First-principles data

Ac2YTl3Te6 [C2/m] by DFT (PBEsol) → unit cell volume (24 atoms) 877.5 Å³
trigonal Mo4Zr3Hf3N6S8Br6 [P3, No. 143] by r2SCAN meta-GGA → unit cell volume (30 atoms) 594.9 Å³
LuRu [Pm-3m] by PET-OMat-S (machine-learned potential) → unit cell volume (Z = 1) 36.90 Å³
CdZnS2 [P-4m2] by PET-OMat-S (machine-learned potential) → unit cell volume 92.08 Å³, number of formula units Z 1
trigonal Rh12Y2As7 [P-3, No. 147] by r2SCAN meta-GGA → unit cell volume 330.3 Å³, number of atoms in the cell 21
monoclinic GeSi3O8 [Cc, No. 9] by r2SCAN meta-GGA → unit cell volume 567.4 Å³, number of atoms in the cell 48
rhombohedral Fe3Mn2Si [R-3m, No. 166] by r2SCAN meta-GGA → unit cell volume (hexagonal axes) 228.1 Å³, number of atoms in the cell 18
Sr2ZrTiO6 [P4mm] by rigid-ion Morse (force field) (remark: doubtful) → unit cell volume 133.1 Å³, number of atoms in the cell 10, volume per atom 13.31 Å³
Cs2Ta(O2)F5 [P1] by r²SCAN+rVV10 → unit cell volume 180.6 Å³, number of atoms in the cell 10, volume per atom 18.06 Å³
triclinic Nb24YLa7O72 [P1, No. 1] by r2SCAN meta-GGA → unit cell volume (104 atoms) 1452 Å³
Cd3HfRh8 [P3m1] by AM05 → unit cell volume (12 atoms) 188.2 Å³
NbNiGe [P4/nmm] by MACE-MPA-0 (machine-learned potential) → unit cell volume (Z = 2) 87.90 Å³
hexagonal YCsO2 [P63/mmc, No. 194] by HSE06 hybrid DFT → unit cell volume 147.0 Å³, number of atoms in the cell 8
orthorhombic cesium cyanide [Pmmn, No. 59] by r2SCAN meta-GGA → unit cell volume 188.8 Å³, number of atoms in the cell 6, volume per atom 31.47 Å³
Cu6Pb [R-3m] by GFN1-xTB (tight binding) (remark: doubtful: it relaxed to a cell whose proportions differ from the given one's by over 8%) → unit cell volume (hexagonal axes, Z = 3) 333.1 Å³
orthorhombic MgCa2Se3 [Immm, No. 71] by DFT (PBEsol) → unit cell volume 283.7 Å³, number of atoms in the cell 12, volume per atom 23.64 Å³
rutile (titania) by DFT-LDA → unit cell volume (6 atoms) 60.74 Å³, volume per atom 10.12 Å³
trigonal Ge3C [P3m1, No. 156] by PET-OMAD-S (machine-learned potential) → unit cell volume 134.6 Å³, number of atoms in the cell 8
In4Al3N7 [Imm2] by r2SCAN meta-GGA → unit cell volume (Z = 2) 368.3 Å³
orthorhombic SnHfS4 [Imma, No. 74] by DFT (PBEsol) → unit cell volume 547.0 Å³, number of formula units Z 4, volume per atom 22.79 Å³
tetragonal GaInCu2S4 [I-4, No. 82] by r2SCAN meta-GGA → unit cell volume (16 atoms) 318.0 Å³
orthorhombic gold(I) fluoride [Pnma, No. 62] by r²SCAN+rVV10 → unit cell volume (8 atoms) 117.0 Å³, volume per atom 14.63 Å³
rhombohedral Mg4S3O5 [R3, No. 146] by r²SCAN+D3(BJ)-ATM → unit cell volume (hexagonal axes, 36 atoms) 450.7 Å³
tetragonal Ba2Rb2AsSb [P4mm, No. 99] by r2SCAN meta-GGA → unit cell volume (6 atoms) 286.1 Å³, volume per atom 47.69 Å³
monoclinic Ga5Fe2Ti4 [P2/m, No. 10] by r2SCAN meta-GGA → unit cell volume (11 atoms) 166.1 Å³
La4H3FCl8 [Imm2] by rVV10 → unit cell volume 739.7 Å³, number of formula units Z 2, volume per atom 23.12 Å³
CsYCdN2 [P-4m2] by MACE-MPA-0 (machine-learned potential) → unit cell volume (Z = 1) 126.8 Å³, volume per atom 25.36 Å³
monoclinic CrNbMo2W2C6 [Cm, No. 8] by DFT (PBEsol) → unit cell volume 242.2 Å³, number of formula units Z 2
hexagonal Ti6ZrSb6 [P6/mmm, No. 191] by r2SCAN meta-GGA → unit cell volume 259.7 Å³, number of atoms in the cell 13, volume per atom 19.98 Å³
cubic Ir2FeMg [Fm-3m, No. 225] by r2SCAN meta-GGA → unit cell volume 224.2 Å³, number of formula units Z 4
Fr2EuP2O7 [C2/c] by r2SCAN meta-GGA → unit cell volume 856.8 Å³, number of formula units Z 4, volume per atom 17.85 Å³
monoclinic Al4MoTi3 [C2, No. 5] by BEEF-vdW → unit cell volume 255.3 Å³, number of atoms in the cell 16